{"formula": "Hf2Ir (001) surface", "sg": "I4/mmm", "case": "20.8 Å film", "xc": "DFT-r2SCAN", "surface formation energy [J m⁻²]": 2.2}
{"formula": "NASICON-type AgHf2(PO4)3 (01-12) surface", "xc": "DFT-r2SCAN", "remark": "may be polar", "surface formation energy [J m⁻²]": 1.1}
{"formula": "NiGe2 (110) surface", "sg": "Pnnm", "case": "no spin", "xc": "DFT-r2SCAN", "surface formation energy [J m⁻²]": 1.0}
{"formula": "Mn4Zn3Ga (321) surface", "sg": "Im-3m", "xc": "DFT-r2SCAN", "surface formation energy [J m⁻²]": 1.5}
{"formula": "Sr2AuSb", "sg": "Fm-3m", "case": "(110) surface", "xc": "r²SCAN+rVV10", "surface formation energy [J m⁻²]": 0.7}
{"formula": "InBNP", "sg": "Cm", "case": "(010) surface, 7.5 Å film", "xc": "DFT-PBEsol", "remark": "doubtful: the cells may differ in a second way, such as a distortion that only some of them made, so their differences needn't come from the stated change", "surface formation energy [J m⁻²]": 0.0}
{"formula": "Ba3As2P (11-21) surface", "sg": "P-62m", "xc": "DFT-r2SCAN", "remark": "may be polar", "surface formation energy [J m⁻²]": 0.7}
{"formula": "SrRuPb2O6 (001) surface", "sg": "P2_1/c", "case": "4.1 Å film", "xc": "vdW-DF-cx", "remark": "doubtful: it includes the strain energy of another functional's geometry", "surface formation energy [J m⁻²]": 0.9}
{"formula": "MnIrO4 (301) surface", "sg": "I4_1md", "xc": "DFT-r2SCAN", "remark": "may be polar", "surface formation energy [J m⁻²]": 1.7}
{"formula": "LaPt3Al2", "sg": "P6/mmm", "case": "(11-21) surface", "xc": "DFT-r2SCAN", "surface formation energy [J m⁻²]": 1.4}
{"formula": "Ca3LaIr (001) surface", "sg": "C2/m", "case": "Ca termination above La", "xc": "DFT-r2SCAN", "surface formation energy [J m⁻²]": 0.4}
{"formula": "Pd3Au3Zn2Al4", "sg": "Immm", "case": "(110) surface", "xc": "DFT-r2SCAN", "surface formation energy [J m⁻²]": 1.2}